Computed values

Ag1 Au3 S4 Sn2 Te2 (P1, No. 1) by PET-OMAD-S+D3(BJ) (machine-learned potential) (remark: doubtful: the cell and its end members may not have kept one structure) -> energy of mixing ΔE_mix (reference states: Ag2SnS2Te and Au2SnS2Te, both in space group Cmc21) 14.65 meV atom⁻¹